r2SCAN with HSE06 band edges run on zincospiroffite (Zn2Te3O8), F at the O position, site 8f at 0.2 0.39 0.19, in the growth that favours it most finished: formation energy E_f of the defect with charge +1 for a Fermi level at the top of the valence band = -1.85 eV, formation energy E_f of the defect with charge 0 for a Fermi level at the top of the valence band = 1.52 eV, formation energy E_f of the defect with charge -1 for a Fermi level at the top of the valence band = 4.46 eV